When La₃Ag₂Al₇ in #166 is calculated with DFT-r2SCAN (remark: metallic, and in good metals electrons carry most of the heat), the bulk/shear modulus ratio is 1.57, the compressional wave velocity is 5.23 km s⁻¹, the transverse acoustic velocity is 3.07 km s⁻¹, the average sound velocity is 3.40 km s⁻¹, the TD is 367 K and the κL,min is 0.83 W m⁻¹ K⁻¹.

We ran DFT-r2SCAN on a (001) slab of Rh₃Si₄ in #62 (outermost layer Si, subsurface Rh) and found that its outward relaxation of surface Si atoms relative to the slab center is -0.29 Å.

We ran DFT-r2SCAN on Mo5Si3 in P63/mcm and found that its average QTAIM charge of Mo is 0.36 e and its average QTAIM charge of Si is -0.60 e.

When magnesium boron nitride in #123 is calculated with PET-OMat-S (machine-learned potential), the lowest ω_opt(Γ) (< 0 if imaginary) is 149.3 cm⁻¹.